First-principles data

## HfTaMn2 (space group Cmmm)
DFT (PBEsol) results
cell volume V: 230.8 Å³
number of formula units Z: 4
volume per atom: 14.42 Å³

## ScAlIn2O6 (space group R3)
DFT (PBEsol) results
cell volume V (hexagonal axes, 30 atoms): 337.1 Å³